- Ta4Ti3VFe4 (P2/m): DFT (r2SCAN) (remark: doubtful) volume of the conventional unit cell 177.9 Å³, number of formula units Z 1
- LiMgPS$_4$ (No. 82): DFT (r2SCAN) unit-cell volume 319.6 Å³, number of atoms in the cell 14
- γ-NH$_4$I: r2SCAN+rVV10 volume of the unit cell 158.9 Å³, number of formula units Z 2, volume per atom 13.24 Å³
- Co$_2$CuNi$_2$Al$_5$ (No. 38): DFT (PBEsol) conventional cell volume 234.9 Å³, number of atoms in the cell 20, volume per atom 11.75 Å³
- NaPt$_2$Se$_3$ (No. 164): DFT (r2SCAN) unit cell volume (12 atoms) 275.6 Å³
- SnSi$_2$Ge$_3$ (No. 9): MACE-MPA-0 (machine-learned potential) unit cell volume 572.7 Å³, number of atoms in the cell 24
- Be4Si2O7(OH)2 (Cmc21): r2SCANh cell volume 601.8 Å³, number of atoms in the cell 68, volume per atom 8.850 Å³
- ZrTi$_2$Fe$_2$Rh$_3$Sn$_3$ (No. 44): DFT (r2SCAN) cell volume 368.1 Å³, number of formula units Z 2, volume per atom 16.73 Å³
- Pb$_2$AlBiO$_6$ (No. 225): SG4 cell volume V (40 atoms) 508.6 Å³
- C15 ZrZn$_2$: optB88-vdW cell volume V (24 atoms) 393.3 Å³
- ScCo$_2$As (No. 225): DFT (r2SCAN) volume of the conventional unit cell 209.3 Å³, number of formula units Z 4
- Y4Te3S4 (C2/m): DFT (PBEsol) unit cell volume (Z = 2) 587.0 Å³, volume per atom 26.68 Å³